Calculations on NaLaZr₂O₆ (No. 225) with r²SCAN yield a unit cell volume (40 atoms) of 559.0 Å³ and a volume per atom of 13.98 Å³. Calculations on W (No. 225) with GGA-PBE yield a unit cell volume of 65.87 Å³ and a number of atoms in the cell of 4. With PBE+D3(BJ), we obtain for ZrTiSeS₅ (No. 6) a unit-cell volume of 156.3 Å³ and a number of atoms in the cell of 8. Calculations on RuAl₄ (No. 187) with MACE-MPA-0 (machine-learned potential) yield a volume of the conventional unit cell of 154.6 Å³, a number of atoms in the cell of 10 and a volume per atom of 15.46 Å³. Calculations on In3TiSn2O6 (C2/m) with GGA-PBEsol yield a conventional cell volume of 363.1 Å³, a number of formula units Z of 2 and a volume per atom of 15.13 Å³. With vdW-DF3-opt2, we obtain for δ-WC a cell volume (2 atoms) of 20.84 Å³. Calculations on Sn2GeC5 (P3m1) with HISS yield a volume of the conventional unit cell of 97.53 Å³, a number of formula units Z of 1 and a volume per atom of 12.19 Å³. With MS0, we obtain for Ta₅Mo₃ (No. 65) a unit cell volume of 266.9 Å³ and a number of formula units Z of 2. Calculations on In₂Ga₃N₅ (No. 119) with PET-MAD-S 1.6+D3(BJ) (machine-learned potential) yield a unit cell volume of 256.6 Å³ and a number of formula units Z of 2. With GFN1-xTB (tight binding), we obtain for ZrTi₄N₅ (No. 139) a unit cell volume of 187.4 Å³, a number of formula units Z of 2 and a volume per atom of 9.369 Å³. With PET-MAD-S 1.6 (machine-learned potential), we obtain for Y₃AuAl₃Ge₂ (No. 189) a volume of the unit cell of 182.2 Å³ and a number of formula units Z of 1. With r²SCAN, we obtain for TiPd₄Pt (No. 12) a cell volume of 178.8 Å³, a number of formula units Z of 2 and a volume per atom of 14.90 Å³. Calculations on orthorhombic BaCu₂Se₂ with HSE06 yield a unit-cell volume of 440.4 Å³, a number of atoms in the cell of 20 and a volume per atom of 22.02 Å³. With r2SCAN+rVV10, we obtain for AgSnTe₃ (No. 12) a cell volume (Z = 4) of 633.6 Å³. With LDA, we obtain for CSiO₄ (No. 20) a unit cell volume (Z = 4) of 230.0 Å³. With r²SCAN, we obtain for chalcopyrite ZnSnN₂ a unit cell volume (Z = 4) of 216.3 Å³. Calculations on Ru₂CoCu (No. 187) with PET-OMat-S (machine-learned potential) yield a cell volume (4 atoms) of 50.82 Å³ and a volume per atom of 12.71 Å³. Calculations on MgCu2N2 (P-3m1) with PET-OMAD-S (machine-learned potential) yield a unit cell volume of 50.83 Å³ and a number of formula units Z of 1. With RPBE, we obtain for BaAg₂SnS₄ (No. 23) a conventional cell volume of 448.5 Å³ and a number of atoms in the cell of 16. With GGA-PBEsol, we obtain for Ga₂NP (No. 25) a cell volume of 183.1 Å³ and a number of atoms in the cell of 12. With PET-MAD-S 1.6 (machine-learned potential), we obtain for K2MgZrSe4 (P2/m) a unit cell volume (Z = 1) of 209.4 Å³ and a volume per atom of 26.18 Å³. With r2SCAN+U, we obtain for NiVF₄ (No. 13) a volume of the conventional unit cell (12 atoms) of 139.0 Å³ and a volume per atom of 11.58 Å³. Calculations on wurtzite ZnS with r²SCAN yield a unit cell volume (4 atoms) of 78.27 Å³. With LDA, we obtain for K2H2S (I4/mmm) a unit cell volume of 183.8 Å³ and a number of atoms in the cell of 10.